Q: What does PET-OMat-S (machine-learned potential) give for Sb2Al3P5 [I-4m2] (at 3 GPa)?
A: The lowest zone-center optical phonon frequency (negative if imaginary) is -68.77 1/cm.

Task: estimate the MACE-MPA-0 (machine-learned potential) result for Ga2NiS4 [I-4, tetragonal].
Answer: lowest zone-center optical phonon frequency (negative if imaginary) 79.34 1/cm

Q: What does rev-vdW-DF2 give for NbRuSi [P-6m2] (on the lattice of NbRuGe)?
A: The lowest zone-center optical phonon frequency (negative if imaginary) is 121.4 1/cm.

Q: What does MACE-MPA-0 (machine-learned potential) give for Cd2CuP2Pd [P-6m2, hexagonal]?
A: The lowest zone-center optical phonon frequency (negative if imaginary) is -104.0 1/cm.

Task: estimate the SevenNet-0+D3(BJ) (machine-learned potential) result for BrO6RhSr [P312, trigonal].
Answer: lowest zone-center optical phonon frequency (negative if imaginary) 104.8 1/cm

Q: What does DFT-PBEsol give for BaFe2C2 [I4/mmm] (+3% biaxial strain in the (001) plane, other dimensions held)?
A: The lowest zone-center optical phonon frequency (negative if imaginary) is 81.19 1/cm.

Task: estimate the HSEsol result for LiSr2AgO4 [P4/mmm] (-1.5% uniaxial strain along [001]).
Answer: lowest zone-center optical phonon frequency (negative if imaginary) 109.9 1/cm

Q: What does hybrid DFT (HSE06) give for NiAuSn [I4/mmm]?
A: The lowest zone-center optical phonon frequency (negative if imaginary) is 60.89 1/cm.

Q: What does hybrid DFT (HSE06) give for Hf3Ru [Immm, orthorhombic]?
A: The lowest zone-center optical phonon frequency (negative if imaginary) is 80.18 1/cm.

Task: estimate the DFT-PBEsol result for ZnSe [P3m1] (+3% biaxial strain in the (0001) plane).
Answer: lowest zone-center optical phonon frequency (negative if imaginary) 25.75 1/cm

Task: estimate the HISS result for CsNa2NbO4 [I-42m, tetragonal] (-3% biaxial strain parallel to (001), zero out-of-plane strain).
Answer: lowest zone-center optical phonon frequency (negative if imaginary) 96.54 1/cm

Q: What does DFT (LDA) give for H2InCl5 [P1]?
A: The lowest zone-center optical phonon frequency (negative if imaginary) is 60.11 1/cm.

Q: What does PET-OMat-S (machine-learned potential) give for Au5Ni [P4/mmm]?
A: The lowest zone-center optical phonon frequency (negative if imaginary) is 40.01 1/cm.

Task: estimate the DFT (LDA) result for O3SbY [R3m, rhombohedral] (under 1.5 GPa).
Answer: lowest zone-center optical phonon frequency (negative if imaginary) 120.1 1/cm, orientationally averaged electronic relative permittivity εr,∞ 4.237, static refractive index n(0) averaged over directions 2.058 and extraordinary minus ordinary refractive index -0.081

Task: estimate the DFT-PBEsol result for IrNb3Ru4 [I4/mmm, tetragonal].
Answer: lowest zone-center optical phonon frequency (negative if imaginary) 107.1 1/cm

Q: What does r2SCAN+D3(BJ) give for Cu2Rb2SeTe [Amm2, orthorhombic]?
A: The lowest zone-center optical phonon frequency (negative if imaginary) is 17.30 1/cm, the orientationally averaged electronic relative permittivity εr,∞ is 4.426 and the static refractive index n(0) averaged over directions is 2.104.